formula & symmetry & case & theory & remark & result \\
\hline
Ag3CrF8 & C222 & - & r2SCAN+U & - & states at the Fermi level 0.11 per eV per atom \\
CsNpO5Sr2 & Immm & - & DFT (r2SCAN) & - & net magnetic moment 0.00 μB/atom \\
Sr2PdAg3 & Pmm2 & - & DFT (r2SCAN) & - & plasma frequency 4.76 eV; rms Fermi velocity 7.84 ×10⁵ m/s; resistivity times mean free path 17.7 ×10⁻¹⁶ Ω m²; lowest plasma frequency 3.96 eV; highest plasma frequency 5.17 eV; resistivity times mean free path along best axis 14.7 ×10⁻¹⁶ Ω m² \\
Hf3Te2 (001)/SrCuAs (10-10) & - & - & r2SCAN+rVV10 & this method failed a lab check: work of separation & work of separation 0.50 J/m² \\
InLaSnY & Amm2 & - & DFT (r2SCAN) & - & field gradient Vzz (La) -4.36 ×10²¹ V/m²; field gradient's asymmetry (La) 0.65; quadrupole coupling size (La) 21.7 MHz; highest NQR line (La) 4.45 MHz; field gradient Vzz (Y) -1.33 ×10²¹ V/m²; field gradient's asymmetry (Y) 0.30 \\
Al2Fe9Ge & P-3m1 & - & PBEsol+DMFT & - & largest lasting moment of a d shell in the paramagnet 1.550 μB; largest instantaneous moment of a d shell 2.200 μB; mass enhancement of the quasiparticles 3.894 \\
Bi2O6Sr & P-31m & temperature: 300, grain: 50 & DFT (r2SCAN) & - & lattice thermal conductivity along c at 300 K by the Boltzmann equation in r2SCAN 3.61 W/(m K); share of the lattice thermal conductivity in r2SCAN at 300 K that is left in grains of 50 nm 55 % \\
Tl2FeTiO6 & R3 & - & r2SCAN+U & - & mean Bader basin volume (Tl) 16.8 Å³; mean Bader basin volume (Fe) 7.7 Å³; mean Bader basin volume (Ti) 7.0 Å³; mean Bader basin volume (O) 11.9 Å³ \\
Mg5Y6Zn & Cmmm & (001) surface plane, terminated by 3 Y, with Mg2Zn beneath & DFT (r2SCAN) & - & work function 3.00 eV \\
P5Pr & P2_1/m & mobile holes (h⁺) & hybrid DFT (HSE06) & - & Seebeck coefficient at 300 K (doping 1e+18 per cm³) 462 μV/K; Seebeck coefficient at 300 K (doping 1e+19 per cm³) 269 μV/K; Seebeck coefficient at 300 K (doping 1e+20 per cm³) 112 μV/K; Seebeck coefficient at 300 K (doping 1e+21 per cm³) 45 μV/K \\
Na2Li4AsSb & Pmm2 & - & DFT (PBEsol) & - & volume 20.3 Å³/atom \\
Ni2Ge2TeSe & P21 & - & PBEsol+DMFT & - & largest lasting moment of a d shell in the paramagnet 0.052 μB; largest instantaneous moment of a d shell 1.026 μB; mass enhancement of the quasiparticles 1.133 \\
hexagonal Mn3Ge & P63/mmc & +1.2% biaxial strain in the (11-20) plane & DFT (PBEsol) & - & lowest optical phonon at the zone centre (negative if imaginary) 126.3 cm⁻¹ \\
Br2HY & P6_3/mmc & under biaxial strain of +2.4% in the (0001) plane, other dimensions fixed & rVV10 & - & lowest optical phonon at the zone centre (negative if imaginary) 18.56 cm⁻¹ \\
LiNaO4Te & I-4 & +1.6% strain applied along the [110] axis & PET-OMAD-S (machine-learned potential) & - & lowest optical phonon at the zone centre (negative if imaginary) 137.9 cm⁻¹ \\
C8H4Br6 & P2_1/c & - & r2SCAN+rVV10 & - & calculated band gap 3.18 eV \\
BeHg3Te5Zn & Pm & -2% biaxial strain parallel to (001) & PBE0 & - & calculated smallest direct gap 1.367 eV \\
Al2NP & P3m1 & - & DFT (r2SCAN) & - & lowest optical phonon at the zone centre (negative if imaginary) 87.90 cm⁻¹ \\
CsLiSbTl & R3m & - & r2SCAN+rVV10 & - & quadrupole coupling size (Li) 0.213 MHz; highest NQR line (Li) 0.107 MHz; field gradient Vzz (Tl) -5.36 ×10²¹ V/m²; field gradient's asymmetry (Tl) 0.00; field gradient Vzz (Sb) 3.67 ×10²¹ V/m²; field gradient's asymmetry (Sb) 0.00 \\
Si48N52 glass (ρ = 3.041 g/cm³) & - & - & DFT (r2SCAN) & a learned potential made the glass & static dielectric constant 9.89 \\
Cd2Eu4PbTl & P4/mmm & - & DFT (r2SCAN) & - & volume 30.7 Å³/atom \\
GeNiZn & I4/mmm & - & DFT (r2SCAN) & - & electrons per atom (filled shells, Ge 4p) 3.0; band centre from the Fermi level (filled shells, Ge 4p) -4.05 eV \\
Al2La2Mg15 & R-3m & - & DFT (r2SCAN) & - & field gradient Vzz (La) 0.55 ×10²¹ V/m²; field gradient's asymmetry (La) 0.00; quadrupole coupling size (La) 2.74 MHz; highest NQR line (La) 0.586 MHz; field gradient Vzz (Al) -1.25 ×10²¹ V/m²; field gradient's asymmetry (Al) 0.00 \\
MnC6N2H4Br2 & P2_1 & - & hybrid DFT (HSE06) & - & electronic permittivity 3.08; refractive index 1.75; birefringence 0.208; reflectance below the gap 0.075; electronic polarisability 21.4 Å³ per formula unit \\